Calculated properties

1. CsTlUCl6 in P-31c: r²SCAN+U formation energy per atom -2.0 eV/atom
2. Sb2Te2S in R-3m, Te on S's site, in the growth that favours it most: r²SCAN+rVV10 with HSE06 band edges E_f(q = 0, E_F = E_VBM) 0.30 eV
3. Mn2 Zn1 in I4/mmm: r2SCAN d ln M/d ln V 0.72, inverse volume compressibility 79.7 GPa
4. Li1 Pu1 Rh1 Ru1 in F-43m: r2SCAN C_abs/V of a small sphere in water (400–700 nm) 9.5 μm²/μm³, C_abs/V of a small sphere in water (700–1350 nm) 3.8 μm²/μm³
5. Ga4 Pb1 in I4/m, using the Al₄Pb cell parameters: LDA density of states within about 0.2 eV of the Fermi energy 0.409 states/eV per atom
6. Ag1 Au1 Ba4 O6 in Cmcm, silver on the barium site (AgBa), Wyckoff site 8e at 0.35, 0, 0, growth conditions giving the lowest defect formation energy: r²SCAN with HSE06 band edges E_f(q = 0, E_F = E_VBM) 1.86 eV, E_f(q = -1, E_F = E_VBM) 2.52 eV, E_f(q = -2, E_F = E_VBM) 5.00 eV, E_f(q = -3, E_F = E_VBM) 7.07 eV
7. cubic indium sesquioxide, indium vacancy complexed with a zirconium substitutional on indium (VIn–ZrIn): r2SCAN (remark: the host may rearrange around Zr_In–v_In(+1)) binding energy of the complex ((Zr_In-V_In)⁺¹ from Zr_In⁺¹ + V_In⁰, > 0 is attractive) 0.54 eV
8. indium gallium zinc oxide (ZnInGaO₄) in R3m, erbium substitutional on gallium (ErGa), defect formation energy minimized over growth conditions: r²SCAN with HSE06 band edges E_f(q = 0, E_F = E_VBM) 1.05 eV
9. Sc5 Te4 in I4/m: r²SCAN+rVV10 (remark: elastically unstable) elastic constant C16 -0.6 GPa
10. Co3 Ni3 Pt2 in R-3m: EAM (force field) elastic stiffness constant C44 47.98 GPa, polycrystalline Poisson's ratio ν (Hill average) 0.389, aggregate compressional wave velocity V_P 4.613 km/s, polycrystalline transverse sound velocity 1.966 km/s, Debye temperature Θ_D from the average sound velocity 293.1 K
11. Cd1 Cs2 Te2 in Ibam: r²SCAN+rVV10 m*_h,a 1.1 m_0, effective mass of holes in the c direction 1.8 m_0, hole effective mass along the b axis 9.4 m_0
12. Hf1 N2 V1 W2 in Amm2: r2SCAN formation energy per atom -0.6 eV/atom
13. Br2 Gd1 S2 in P-1: r²SCAN+rVV10 E_above_hull 66 meV per atom, atomization energy per atom 4.15 eV/atom, density 3.97 g/cm³
14. Co4 Pt1 in I4/m: optB88-vdW calculated band-gap energy 0.0 eV
15. Be1 Ru2 Si1 in Fm-3m, spin-orbit: if heavy: r2SCAN Allen–Dynes logarithmic average frequency 22.3 meV, clean-limit λ_L (r2SCAN, SOC-corrected where applicable) 29 nm, ξ_0 (clean limit, r2SCAN + any SOC correction) 721 nm, relative width of the superconducting gap distribution on the Fermi surface in r2SCAN, with any spin-orbit coupling correction 72 %, product λ⟨ω²⟩ of EPC constant and mean square phonon frequency in r2SCAN, with any SOC correction 324 meV²
16. CuMg30VO32 in Pmmm: r²SCAN+U average atomic basin volume of copper from Bader analysis 10.4 Å^3, average atomic basin volume of magnesium from Bader analysis 4.5 Å^3, average atomic basin volume of vanadium from Bader analysis 7.8 Å^3, average atomic basin volume of oxygen from Bader analysis 13.9 Å^3
17. Lu1 O4 Pa1 in P4/mmm: HSE06 net magnetic moment μ 0.0 μB per atom
18. Ca1 P14 Zn1 in Pnma: r2SCAN EFG V_zz (Ca) 1.69 ×10²¹ V/m², asymmetry parameter of the electric field gradient at Ca 0.41, unsigned quadrupole coupling constant (QCC) of Ca 1.66 MHz, highest nuclear quadrupole resonance frequency of calcium 0.350 MHz, EFG V_zz (Zn) -2.68 ×10²¹ V/m², asymmetry parameter of the electric field gradient at Zn 0.06
19. Mg2 Rh3 Sb1 in P-3m1: r2SCAN K_0 155 GPa
20. 2H-molybdenum(IV) sulfide, potassium substitutional on molybdenum (KMo), defect formation energy minimized over growth conditions: r²SCAN+rVV10 with HSE06 band edges (remark: further charges may be stable) midgap formation energy 6.80 eV
21. Ca5 F22 Zr3 in P2₁2₁2: r2SCAN elastic constant C44 67.5 GPa, elastic constant C55 32.4 GPa, elastic constant C66 41.1 GPa
22. La1 Po2 in P4/nmm: r²SCAN+rVV10 total DOS at the Fermi energy calculated with SOC 0.19 per eV per atom
23. Cu1 Lu1 O3 in Cmc2₁: r²SCAN+U net magnetic moment μ 0.0 μB per atom
24. B4 Mg1 Rh4 in P4₂/nmc: r2SCAN color coordinate L* 77, CIELAB a* 0.00, b* 2, colour coordinate C* (CIELAB) 2